Simulation summary

At the LDA level, trigonal Y3Te2Se (P-3m1) shows a cell volume V (Z = 1) of 154.0 Å³.
At the r²SCAN+U level, cubic Fe3InO6 (iron indium oxide) (Ia-3) shows a unit cell volume (80 atoms) of 887.2 Å³ and a volume per atom of 11.09 Å³.
According to PBE, rock-salt InP has a cell volume of 171.9 Å³ and a number of atoms in the cell of 8.
According to r²SCAN+rVV10, orthorhombic intermetallic AcIn4 (Imma) has a volume of the unit cell of 557.2 Å³, a number of atoms in the cell of 20 and a volume per atom of 27.86 Å³.
At the r2SCAN level, orthorhombic intermetallic Sm6Fe2Ga (Immm) shows a cell volume V of 961.6 Å³ and a number of atoms in the cell of 36.
According to SevenNet-0 (machine-learned potential), tetragonal LuTaO4 (lutetium tantalum oxide) (P-4m2) has a cell volume of 66.93 Å³ and a number of formula units Z of 1.
According to r²SCAN+rVV10, rhombohedral CaCN2 (R-3m) has a cell volume V (hexagonal axes, 12 atoms) of 171.4 Å³.
According to r²SCAN+D4, trigonal BiTeI (P3m1) has a cell volume of 117.1 Å³ and a number of atoms in the cell of 3.